DFT results

Calculations on tetragonal Cu2FeInSe4 (space group I-42m) with r²SCAN yield a modulus of elasticity in shear of 22.2 GPa, an E-modulus of 59.9 GPa, a Poisson coefficient of 0.35, a volumetric mass density of 5.57 g cm⁻³, a modulus of hydrostatic compression of 66.5 GPa and an elastic anisotropy (universal index) of 0.75.
With r²SCAN, we obtain for the (001) surface plane of monoclinic CsCr5S8 (space group C2/m) an E_ads of CO (r2SCAN) of -1.01 eV.
Calculations on rhombohedral CoAuSe2 (space group R-3m) with HSE06+SOC yield a σ/τ (undoped, 300 K) of 0.0023 ×10¹⁸ per Ω m s, a σ/τ (undoped, 600 K) of 0.20 ×10¹⁸ per Ω m s and a σ/τ (undoped, 900 K) of 1.2 ×10¹⁸ per Ω m s.
With optB86b-vdW, we obtain for Mg3Ni4Pd2Sb3 (space group Imm2) a formation energy from the elements of -0.34 eV/atom.
With r²SCAN+U, we obtain for SrLaMnTiO6 (space group P1) an elastic stiffness constant C11 of 258 GPa, an elastic stiffness constant C12 of 113 GPa, an elastic stiffness constant C13 of 115 GPa, an elastic stiffness constant C22 of 272 GPa, an elastic stiffness constant C23 of 113 GPa and an elastic stiffness constant C33 of 261 GPa.
With r²SCAN, we obtain for tetragonal ScMnRh2 (space group P4/mmm) a bulk elastic modulus of 159 GPa.
Calculations on antisite Cd on the Te sublattice (CdTe) in cubic ordered Mg0.75Cd0.25Te (space group P-43m) with r²SCAN+rVV10 with HSE06 band edges yield a ZPL for capture of a valence-band hole (initial charge state +1) of 1.44 eV, a relaxation energy for hole capture in charge state +1 of 0.71 eV, a luminescence band maximum for radiative capture of a hole by the defect with charge +1 of 0.73 eV and a FWHM at 300 K of the luminescence from hole capture by a centre of charge +1 of 0.46 eV.
With r²SCAN+rVV10, we obtain for a cubic Cu3TaS4(110)/tetragonal BaTiO3(110) stack, fit 2 a separation work of 0.964 J/m², a shortest nearest-neighbor distance across the interface of 1.91 Å and an interfacial dipole of 2.46 eV.
With r²SCAN, we obtain for MgAu2Ga2 (space group P63/mmc) a bulk elastic modulus of 87 GPa.
Calculations on rhombohedral La2Ag2Zn15 (space group R-3m) with r²SCAN yield a La 5d PDOS per atom integrated over occupied states of 3.2, a band center ε_5d − E_F of occupied La states of -2.03 eV, a La 4f PDOS per atom integrated over occupied states of 0.2, a band center ε_4f − E_F of occupied La states of -1.62 eV, an Ag 4d PDOS per atom integrated over occupied states of 9.8 and a band center ε_4d − E_F of occupied Ag states of -5.23 eV.
With r²SCAN+rVV10, we obtain for a ZrSe2/PdSe2 heterobilayer an interfacial binding energy (E_b) of 14.10 meV/Å^2, a van der Waals gap of 3.272 Å and an interfacial dipole of 0.087 eV.
Calculations on Ag2CoCr2S6 (space group C2/m) with r²SCAN yield an elastic stiffness constant C11 of 115 GPa, an elastic stiffness constant C12 of 35.9 GPa, an elastic stiffness constant C13 of 37.5 GPa, an elastic stiffness constant C22 of 119 GPa, an elastic stiffness constant C23 of 28.6 GPa and an elastic stiffness constant C33 of 172 GPa.
With r²SCAN, we obtain for the (121) surface of Zr3Ni (space group Pnma) (no spin) a vacuum work function of 3.29 eV.
Calculations on rhombohedral Ti3Nb3Pt2 (space group R32) with r²SCAN yield a ⟨ε_2^inter⟩ (800–2500 nm) of 59.
With r²SCAN, we obtain for monoclinic LiGaW2O8 (space group P2/c) (at 300 K) an intragranular κ_lat along the a axis (grain size 100 nm) of 1.4 W m⁻¹ K⁻¹, a lattice thermal conductivity along the b axis within a single 100 nm grain of 2.3 W m⁻¹ K⁻¹ and an intragrain lattice thermal conductivity along c for a grain size of 100 nm of 4.5 W m⁻¹ K⁻¹.
With DSH, we obtain for AlGaN2 (space group Pmc21) a calculated VBM–CBM gap of 4.95 eV.
Calculations on marcasite-type OsP2 (space group Pnnm) with r²SCANh yield a calculated VBM–CBM gap of 1.41 eV. Experiment gives it a band gap of 1.2 eV (C18).
With r²SCAN+U+rVV10, we obtain for monoclinic Mn2VCl6 (space group C2/m) a calculated smallest direct gap of 2.84 eV.
With r²SCAN, we obtain for the (0001) surface plane of trigonal CuRu2O6 (space group P321) a surface energy σ of 1.35 J/m².
With r²SCAN+rVV10, we obtain for TaNiTe2 (space group Pmna) an ε_2 at 0.5 eV excluding the intraband (Drude) term of 21, an ε_2 at 0.75 eV excluding the intraband (Drude) term of 10, an ε_2 at 1 eV excluding the intraband (Drude) term of 8.8, an ε_2 at 1.25 eV excluding the intraband (Drude) term of 12, an ε_2 at 1.5 eV excluding the intraband (Drude) term of 12 and an ε_2 at 2 eV excluding the intraband (Drude) term of 13.
Calculations on monoclinic Ag3MgF6 (space group P2_1/c) with r²SCAN yield an average Bader volume of Ag of 17.2 Å³, an average Bader volume of Mg of 4.4 Å³ and an average Bader volume of F of 12.9 Å³.
With r²SCAN, we obtain for hexagonal CdThMo3O12 (space group P6_3/m) (at 300 K) an isochoric heat capacity Cv of 2.01 MJ/(m³ K).
Calculations on trigonal SrMgCu2Si2 (space group P-3m1) with r²SCAN yield an average Bader volume of Sr of 19.4 Å³, an average Bader volume of Mg of 5.4 Å³, an average Bader volume of Cu of 18.0 Å³ and an average Bader volume of Si of 24.3 Å³.
With PET-MAD-S 1.6 (machine-learned potential), we obtain for AlB2NSb2 (space group P3m1) an arithmetic mean of the Voigt and Reuss shear moduli of 74.91 GPa, a polycrystalline Young's modulus (Hill) of 183.2 GPa, a C11 of 224.3 GPa, a C12 of 61.65 GPa, a C13 of 39.93 GPa and a C33 of 259.9 GPa.
Calculations on hexagonal Sc2MoTc3 (space group P6_3/mmc) with r²SCAN yield a modulus of elasticity in shear of 46 GPa and an E-modulus of 127 GPa.
Calculations on La2ZrTe5 (space group Pnma) with r²SCAN+rVV10 shifted to the HSE06 gap yield a RI (long-wavelength limit) of 3.50, an optical dielectric constant of 12.3, a n(589 nm) of 4.09, an optical anisotropy Δn in the long-wavelength limit of 0.202, a birefringence Δn at 589 nm of 0.526 and an E_onset (direct absorption, α = 1/μm) of 1.22 eV.
With r²SCAN+U, we obtain for Rb2NpI2Br4 (space group I4/mmm) a hull distance of 31 meV per atom and a volumetric mass density of 4.47 g cm⁻³.
With r²SCAN, we obtain for Ca2Zn2P3 (space group C2/m) a formation energy from the elements of -0.96 eV/atom.
With r²SCAN+rVV10, we obtain for a tetragonal Cu2WS4(001)/cubic Cu3NbSe4(100) stack a shortest nearest-neighbor distance across the interface of 2.30 Å.
Calculations on CB electrons in orthorhombic Sr3Al2N4 (space group Pnna) with r²SCAN+SOC yield a (PF/τ)_max (300 K) of 2.5 ×10¹⁰ W/(m K² s), a (PF/τ)_max (600 K) of 6.6 ×10¹⁰ W/(m K² s) and a (PF/τ)_max (900 K) of 11 ×10¹⁰ W/(m K² s).
With r²SCAN+SOC, we obtain for monoclinic Ta2PdS6 (space group C2/m) (remark: The undoped crystal's own electrons and holes change the coefficient by 10 μV/K or more up to 10²⁰ per cm³ at 300 K, up to 10²⁰ at 600 K and up to 10²⁰ at 900 K, and the second set's often at heavier doping and lower temperature too. Those values, of which some even have their sign reversed, hang on the overlap, and on giving electrons and holes the same relaxation time. r2SCAN can close a real gap. HSE06 gives these bands a gap of 0.32 eV) a Seebeck coefficient S (undoped, DOS scattering, 300 K) of 60 μV/K, a Seebeck coefficient S (undoped, DOS scattering, 600 K) of 59 μV/K and a Seebeck coefficient S (undoped, DOS scattering, 900 K) of 54 μV/K.
With r²SCAN+rVV10, we obtain for C14H8N4S2 (space group P21/c) a S 3p PDOS per atom integrated over occupied states of 3.8 and an occupied S 3p band center relative to the valence band maximum of -4.10 eV.